First-principles data

r2SCAN gives Sc5As4S (I4/m) an unscreened Drude plasma energy of 3.53 eV, a lowest plasmon energy of 0.90 eV, an optical transparency window width ΔE above the plasmon of 0.00 eV, a fraction of incident sunlight absorbed by an opaque specimen of 60 %, a light transmittance τ_v of a 10 nm layer of 36 % and an energy width ΔE of the hyperbolic window of 0.00 eV.

r2SCAN predicts that AlZn8 (I4/mmm) has an unscreened Drude plasma energy of 10.63 eV, a minimum unscreened plasma energy over polarizations of 10.40 eV, a lowest plasmon energy of 12.53 eV, a quasi-static Q_LSPR (−ε_1/ε_2) at 633 nm of 8.0, a fraction of incident sunlight absorbed by an opaque specimen of 8 % and a light transmittance τ_v of a 10 nm layer of 26 %.

r2SCAN predicts that AgPt2Zn2 (P4/mbm) has an unscreened Drude plasma energy of 6.50 eV, a minimum unscreened plasma energy over polarizations of 6.12 eV, a quasi-static Q_LSPR (−ε_1/ε_2) at 633 nm of 0.79, a fraction of incident sunlight absorbed by an opaque specimen of 32 %, a light transmittance τ_v of a 10 nm layer of 34 % and an energy width ΔE of the hyperbolic window of 0.00 eV.

r2SCAN gives Sc3Si3Zn2 (Cmcm) an unscreened Drude plasma energy of 2.79 eV, a minimum unscreened plasma energy over polarizations of 2.65 eV, a lowest plasmon energy of 15.89 eV, a fraction of incident sunlight absorbed by an opaque specimen of 46 %, a light transmittance τ_v of a 10 nm layer of 23 % and an energy width ΔE of the hyperbolic window of 0.00 eV.

r2SCAN predicts that Ni3Ir (Pmm2) has an unscreened Drude plasma energy of 5.37 eV, a minimum unscreened plasma energy over polarizations of 4.57 eV, a lowest plasmon energy of 22.53 eV, a quasi-static Q_LSPR (−ε_1/ε_2) at 633 nm of 0.47, a fraction of incident sunlight absorbed by an opaque specimen of 28 % and a light transmittance τ_v of a 10 nm layer of 14 %.

r2SCAN gives NbRuV2 (P4/mmm) an unscreened Drude plasma energy of 6.03 eV, a minimum unscreened plasma energy over polarizations of 5.92 eV, a lowest plasmon energy of 11.10 eV, a quasi-static Q_LSPR (−ε_1/ε_2) at 633 nm of 0.35, a fraction of incident sunlight absorbed by an opaque specimen of 32 % and a light transmittance τ_v of a 10 nm layer of 13 %.

r2SCAN gives CoCr4CuS8 (F-43m) an unscreened Drude plasma energy of 1.58 eV, a lowest plasmon energy of 0.76 eV, an optical transparency window width ΔE above the plasmon of 0.00 eV, a fraction of incident sunlight absorbed by an opaque specimen of 69 %, a light transmittance τ_v of a 10 nm layer of 55 % and a ⟨ε_2^inter⟩ (800–2500 nm) of 7.6.

r2SCAN gives CaCu5Y4 (P4/mmm) an unscreened Drude plasma energy of 4.53 eV, a minimum unscreened plasma energy over polarizations of 3.53 eV, a lowest plasmon energy of 10.25 eV, a quasi-static Q_LSPR (−ε_1/ε_2) at 633 nm of 0.69, a fraction of incident sunlight absorbed by an opaque specimen of 37 % and a light transmittance τ_v of a 10 nm layer of 53 %.

r2SCAN gives Au6CaY5 (Cmmm) an unscreened Drude plasma energy of 4.79 eV, a minimum unscreened plasma energy over polarizations of 4.52 eV, a lowest plasmon energy of 11.09 eV, a quasi-static Q_LSPR (−ε_1/ε_2) at 633 nm of 0.79, a fraction of incident sunlight absorbed by an opaque specimen of 36 % and a light transmittance τ_v of a 10 nm layer of 56 %.

r²SCAN+rVV10 gives NbS4W (Pm) an unscreened Drude plasma energy of 2.17 eV, a minimum unscreened plasma energy over polarizations of 0.36 eV, a lowest plasmon energy of 0.98 eV, an optical transparency window width ΔE above the plasmon of 1.20 eV, a fraction of incident sunlight absorbed by an opaque specimen of 68 % and a light transmittance τ_v of a 10 nm layer of 60 %.

r2SCAN gives ordered SrGa3.5Al0.5 (P-4m2) an unscreened Drude plasma energy of 4.33 eV, a minimum unscreened plasma energy over polarizations of 2.42 eV, a lowest plasmon energy of 12.98 eV, a fraction of incident sunlight absorbed by an opaque specimen of 39 %, a light transmittance τ_v of a 10 nm layer of 14 % and an energy width ΔE of the hyperbolic window of 0.21 eV.

r2SCAN gives MoNb (Cmmm) an unscreened Drude plasma energy of 8.17 eV, a minimum unscreened plasma energy over polarizations of 7.96 eV, a lowest plasmon energy of 11.10 eV, a quasi-static Q_LSPR (−ε_1/ε_2) at 633 nm of 0.19, a fraction of incident sunlight absorbed by an opaque specimen of 31 % and a light transmittance τ_v of a 10 nm layer of 14 %.

r2SCAN gives Au2Er2Sn (P42/mnm) an unscreened Drude plasma energy of 3.29 eV, a minimum unscreened plasma energy over polarizations of 2.81 eV, a lowest plasmon energy of 14.18 eV, a fraction of incident sunlight absorbed by an opaque specimen of 37 %, a light transmittance τ_v of a 10 nm layer of 19 % and an energy width ΔE of the hyperbolic window of 0.00 eV.

r2SCAN predicts that Au4Sc3Zn2 (C2/m) has an unscreened Drude plasma energy of 3.41 eV, a minimum unscreened plasma energy over polarizations of 3.18 eV, a lowest plasmon energy of 11.95 eV, a quasi-static Q_LSPR (−ε_1/ε_2) at 633 nm of 0.06, a fraction of incident sunlight absorbed by an opaque specimen of 43 % and a light transmittance τ_v of a 10 nm layer of 29 %.

r2SCAN gives Mg2Ni2Sn (Immm) an unscreened Drude plasma energy of 5.28 eV, a minimum unscreened plasma energy over polarizations of 4.06 eV, a lowest plasmon energy of 14.28 eV, a quasi-static Q_LSPR (−ε_1/ε_2) at 633 nm of 0.09, a fraction of incident sunlight absorbed by an opaque specimen of 40 % and a light transmittance τ_v of a 10 nm layer of 31 %.

r2SCAN predicts that AuCuNiZn (Pmmm) has an unscreened Drude plasma energy of 5.46 eV, a minimum unscreened plasma energy over polarizations of 4.13 eV, a quasi-static Q_LSPR (−ε_1/ε_2) at 633 nm of 0.22, a fraction of incident sunlight absorbed by an opaque specimen of 34 %, a light transmittance τ_v of a 10 nm layer of 19 % and an energy width ΔE of the hyperbolic window of 0.00 eV.

r2SCAN predicts that Al3Au2CuHf3 (P-62m) has an unscreened Drude plasma energy of 2.08 eV, a minimum unscreened plasma energy over polarizations of 1.99 eV, a lowest plasmon energy of 15.76 eV, a fraction of incident sunlight absorbed by an opaque specimen of 43 %, a light transmittance τ_v of a 10 nm layer of 19 % and an energy width ΔE of the hyperbolic window of 0.00 eV.

r2SCAN predicts that AuCTa2 (R-3m) has an unscreened Drude plasma energy of 5.57 eV, a minimum unscreened plasma energy over polarizations of 4.34 eV, a lowest plasmon energy of 18.35 eV, a quasi-static Q_LSPR (−ε_1/ε_2) at 633 nm of 0.04, a fraction of incident sunlight absorbed by an opaque specimen of 44 % and a light transmittance τ_v of a 10 nm layer of 26 %.

r2SCAN gives Mg2AgSn (P21/m) an unscreened Drude plasma energy of 5.32 eV, a minimum unscreened plasma energy over polarizations of 3.77 eV, a lowest plasmon energy of 11.73 eV, a quasi-static Q_LSPR (−ε_1/ε_2) at 633 nm of 0.24, a fraction of incident sunlight absorbed by an opaque specimen of 33 % and a light transmittance τ_v of a 10 nm layer of 18 %.

r2SCAN predicts that GeNiZn (I4/mmm) has an unscreened Drude plasma energy of 6.08 eV, a minimum unscreened plasma energy over polarizations of 5.56 eV, a lowest plasmon energy of 15.84 eV, a quasi-static Q_LSPR (−ε_1/ε_2) at 633 nm of 0.51, a fraction of incident sunlight absorbed by an opaque specimen of 38 % and a light transmittance τ_v of a 10 nm layer of 31 %.

r2SCAN predicts that Sc2ZnZr (P4/mmm) has an unscreened Drude plasma energy of 2.71 eV, a minimum unscreened plasma energy over polarizations of 2.35 eV, a lowest plasmon energy of 14.11 eV, a fraction of incident sunlight absorbed by an opaque specimen of 42 %, a light transmittance τ_v of a 10 nm layer of 27 % and an energy width ΔE of the hyperbolic window of 0.00 eV.

r2SCAN predicts that Nb2PZr (Cmcm) has an unscreened Drude plasma energy of 3.76 eV, a minimum unscreened plasma energy over polarizations of 3.49 eV, a lowest plasmon energy of 19.45 eV, a fraction of incident sunlight absorbed by an opaque specimen of 44 %, a light transmittance τ_v of a 10 nm layer of 20 % and an energy width ΔE of the hyperbolic window of 0.00 eV.

r2SCAN predicts that Mo8Ta3V (Immm) has an unscreened Drude plasma energy of 6.56 eV, a minimum unscreened plasma energy over polarizations of 6.29 eV, a lowest plasmon energy of 10.95 eV, a fraction of incident sunlight absorbed by an opaque specimen of 35 %, a light transmittance τ_v of a 10 nm layer of 16 % and an energy width ΔE of the hyperbolic window of 0.00 eV.

r2SCAN gives CaNi9Si2 (I41/amd) an unscreened Drude plasma energy of 3.03 eV, a minimum unscreened plasma energy over polarizations of 2.84 eV, a lowest plasmon energy of 15.57 eV, a quasi-static Q_LSPR (−ε_1/ε_2) at 633 nm of 0.35, a fraction of incident sunlight absorbed by an opaque specimen of 34 % and a light transmittance τ_v of a 10 nm layer of 21 %.